Q: What does PW91 give for zinc blende CdS?
A: The unit cell volume is 204.9 Å³ and the number of formula units Z is 4.

Q: What does rVV10 give for HfTi3S3Se5 in Pm?
A: The volume of the conventional unit cell (12 atoms) is 267.5 Å³.

Task: estimate the DFT (r2SCAN) result for monoclinic Na$_{2}$MnSb$_{2}$S$_{6}$ in C2/m.
Answer: volume of the conventional unit cell 501.8 Å³ and number of atoms in the cell 22

Q: What does r2SCAN+U+rVV10 give for CuFeGaRhO5 in P3m1?
A: The cell volume is 99.36 Å³ and the number of atoms in the cell is 9.